K3Nb2AsSe11 in Cc by r2SCAN+rVV10 => cohesive energy 3.74 eV atom⁻¹